Computed values

La3FeWO6S3 (P6_3/m)
functional: r²SCAN
cohesive energy per atom with spin-orbit coupling (SOC): 6.24 eV atom⁻¹

HfZrO4 (I4_1md)
functional: r²SCAN
cohesive energy per atom with spin-orbit coupling (SOC): 7.55 eV atom⁻¹